Calculated properties

Calculations on Sc8FeAg2 [C2/m] with r2SCAN yield a plasma frequency of 0.91 eV, a rms Fermi velocity of 1.37 ×10⁵ m/s, a resistivity times mean free path of 88.3 ×10⁻¹⁶ Ω m², a lowest plasma frequency of 0.82 eV, a highest plasma frequency of 0.99 eV and a resistivity times mean free path along best axis of 78.1 ×10⁻¹⁶ Ω m². Calculations on Sc2CoGeSi [C2/m] with r2SCAN yield a resistivity times mean free path along worst axis of 51.1 ×10⁻¹⁶ Ω m². With r²SCAN+rVV10, we obtain for K3LaEr2Se6 [C2/m] a hole mass (along a) of 0.59 m_e, a hole mass (along b) of 0.60 m_e and a hole mass (normal to the ab plane) of 3.2 m_e. Calculations on Hf3Mn2Pd [P4/mmm] with PBEsol yield a formation energy of -0.37 eV per atom. With r2SCAN, we obtain for Cs2MgH4 [Pnma] an elastic constant (C11) of 26.4 GPa, an elastic constant (C12) of 7.1 GPa, an elastic constant (C13) of 7.9 GPa, an elastic constant (C22) of 23.5 GPa, an elastic constant (C23) of 6.1 GPa and an elastic constant (C33) of 22.4 GPa. Calculations on SrBi2O6 [P63/mcm] with r²SCAN+SOC yield a undoped carriers of each sign (900 K) of 4.9e+15 per cm³. Calculations on Ca2La5Y [I4/mmm] with r2SCAN yield a cohesive energy of 3.44 eV/atom and a density of 4.69 g/cm³. Calculations on Co2AuSn4 [R-3m] (at 10 GPa) with r2SCAN yield a change in volume of -7.120 %. Calculations on CdZnTeSe [Cc] with r²SCAN+rVV10 yield a gap slope with pressure of 64.2 meV/GPa, a calculated gap slope with log volume of -3.43 eV, a calculated least direct gap slope with log volume of -3.43 eV and a hydrostatic bulk modulus of 53.4 GPa. With r2SCAN, we obtain for CeGeOSe2 [P21/m] a nearest neighbours (Ce–O) of 2.33 Å and a nearest neighbours (Ge–Se) of 2.59 Å. Calculations on Cs2GeSe3(001) [C2/m] (terminated by Se over Cs, from the bulk band edges) with HSE06 yield a surface ionization energy of 5.20 eV. Calculations on InGaI3 [R-3] with r²SCAN+rVV10 yield a calculated band gap of 1.82 eV.